Zn10AgY [Pmmm] by r²SCAN -> unscreened plasma energy of free electrons 5.34 eV, least unscreened plasma energy over polarisations 4.49 eV, lowest plasmon 11.39 eV, plasmonic quality −ε1/ε2 at 633 nm 0.07, sunlight absorbed by an opaque piece 33 %, daylight through a 10 nm film 15 %
AuLa4PTe2 [P2/m] by r2SCAN+rVV10 -> unscreened plasma energy of free electrons 2.14 eV, least unscreened plasma energy over polarisations 1.91 eV, lowest plasmon 10.92 eV, sunlight absorbed by an opaque piece 62 %, daylight through a 10 nm film 63 %, width of hyperbolic range 0.00 eV
ordered Mg2.5Zn0.5In2 [P4/mmm] by r²SCAN -> unscreened plasma energy of free electrons 8.92 eV, least unscreened plasma energy over polarisations 7.97 eV, lowest plasmon 11.57 eV, plasmonic quality −ε1/ε2 at 633 nm 1.1, sunlight absorbed by an opaque piece 16 %, daylight through a 10 nm film 14 %
Au2SrSi2 [I4/mmm] by r²SCAN -> unscreened plasma energy of free electrons 5.70 eV, least unscreened plasma energy over polarisations 5.44 eV, lowest plasmon 14.46 eV, sunlight absorbed by an opaque piece 43 %, daylight through a 10 nm film 34 %, width of hyperbolic range 0.00 eV
RhLa2Si3 [P6/mmm] by r²SCAN -> unscreened plasma energy of free electrons 2.67 eV, least unscreened plasma energy over polarisations 2.61 eV, lowest plasmon 13.85 eV, sunlight absorbed by an opaque piece 50 %, daylight through a 10 nm film 27 %, width of hyperbolic range 0.00 eV
AgPt2Mg3 [P4/mmm] by r²SCAN -> unscreened plasma energy of free electrons 6.67 eV, least unscreened plasma energy over polarisations 6.27 eV, lowest plasmon 14.65 eV, plasmonic quality −ε1/ε2 at 633 nm 1.3, sunlight absorbed by an opaque piece 24 %, daylight through a 10 nm film 33 %
GaZn2Pt4Hf [P4/mmm] by r²SCAN -> unscreened plasma energy of free electrons 5.89 eV, least unscreened plasma energy over polarisations 1.91 eV, lowest plasmon 13.90 eV, sunlight absorbed by an opaque piece 41 %, daylight through a 10 nm film 25 %, width of hyperbolic range 0.15 eV
AuPt2Sr4 [R-3m] by r²SCAN -> unscreened plasma energy of free electrons 2.87 eV, lowest plasmon 9.97 eV, sunlight absorbed by an opaque piece 48 %, daylight through a 10 nm film 48 %, width of hyperbolic range 0.00 eV, mean interband ε2 from 800 to 2500 nm 31
Nb2FeSi2 [Immm] by r²SCAN -> unscreened plasma energy of free electrons 3.32 eV, least unscreened plasma energy over polarisations 3.01 eV, lowest plasmon 20.61 eV, sunlight absorbed by an opaque piece 45 %, daylight through a 10 nm film 23 %, width of hyperbolic range 0.00 eV
Ta3Ru [Pm-3n] by r²SCAN -> unscreened plasma energy of free electrons 4.51 eV, lowest plasmon 23.66 eV, sunlight absorbed by an opaque piece 36 %, daylight through a 10 nm film 10 %, mean interband ε2 from 800 to 2500 nm 48
Sn4Sb2TeSe [Fmm2] by r2SCAN+rVV10 -> unscreened plasma energy of free electrons 4.77 eV, least unscreened plasma energy over polarisations 4.19 eV, lowest plasmon 15.04 eV, plasmonic quality −ε1/ε2 at 633 nm 0.49, sunlight absorbed by an opaque piece 29 %, daylight through a 10 nm film 14 %
Ag4YCa [Cmmm] by r²SCAN -> unscreened plasma energy of free electrons 4.69 eV, least unscreened plasma energy over polarisations 4.55 eV, lowest plasmon 10.45 eV, sunlight absorbed by an opaque piece 45 %, daylight through a 10 nm film 32 %, width of hyperbolic range 0.00 eV